DFT (r2SCAN) gives FrPN2 (space group C2/c) an energy above hull of 0.0 meV/atom, a density of 5.63 g/cm³ and a formation energy with spin-orbit coupling of -0.641 eV/atom.
r²SCAN+rVV10 gives MgAl₂Se₄(0001) covered by ZrSe₂(0001) a work of separation of 0.27 J/m², a shortest distance across of 3.87 Å and an interface dipole of 0.20 eV.
r²SCAN+rVV10 predicts that Ag₃Sc₃TiTe₈ (space group R3̄m, no. 166) has a nearest neighbours (Ti–Te) of 2.83 Å, a nearest neighbours (Sc–Te) of 2.92 Å and a nearest neighbours (Ag–Te) of 2.99 Å.
DFT (r2SCAN) gives CaCuSb₂ (space group P4/nmm, no. 129) a daylight through a 10 nm film of 63 %, a width of hyperbolic range of 0.06 eV and a mean interband ε2 from 800 to 2500 nm of 23.
r²SCAN+rVV10 predicts that C₁₂H₃₄Gd₂N₂O₂₆P₄ (space group P1̄, no. 2) has a distance to the next valence band of its spin of 0.09 eV and a distance to the valence top of the other spin of 0.01 eV.
r²SCAN+rVV10 with HSE06 band edges gives a MgBr₂/HfS₂ van der Waals heterostructure an electron barrier from the lower sheet into the upper of 2.74 eV.
DFT (r2SCAN) gives ZrAuZn₄ (0001) (space group P6/mmm, no. 191) (outermost layer half a plane of Au, subsurface 2 Zn) a work function of 4.08 eV.
DFT (r2SCAN) predicts that InGa2AlO6 (space group C2/c) has a static dielectric constant of 10.3.
DFT (r2SCAN) predicts that MnSn (101̄0) (space group P6/mmm, no. 191) (16.9 Å thin film) has a work function of 4.37 eV.
DFT (r2SCAN) gives YAg₂Si₂ (001) (space group I4/mmm, no. 139) (outermost layer half a plane of Ag, subsurface Si) a tensile surface stress averaged over directions of 0.1 N/m.
DFT (r2SCAN) predicts that Ti₂Pt (space group I4/mmm, no. 139) has a net magnetic moment of 0.00 μB/atom.
DFT (r2SCAN) predicts that Zr₆MnSn₂ (space group P6̄2m, no. 189) has a calculated band gap with spin-orbit coupling of 0.00 eV.
r²SCAN+rVV10 with HSE06 band edges predicts that Te_{Zn} in ordered Mg₀.₇₅Zn₀.₂₅Te (space group P4̄3m, no. 215) has a transition level above valence band (-1/-2) of 1.91 eV and a transition level below conduction band (-1/-2) of 0.91 eV.
DFT (r2SCAN) gives half-Heusler TiRhSb (space group F4̄3m, no. 216) a largest Pockels coefficient of 1.43 pm/V, a largest n3r of 103 pm/V, a largest n3r over the permittivity along the field of 4.00 pm/V and a refractive index of 4.157.
r²SCAN+rVV10 gives Fm-3m Pd(111) on Pm-3m ScPt3(111) a work of separation of 4.19 J/m², a shortest distance across of 2.75 Å and a contact potential of 0.350 eV.
DFT (r2SCAN) predicts that BaZrSnO₅ (space group I4̄m2, no. 119) has a calculated least direct gap of 1.90 eV.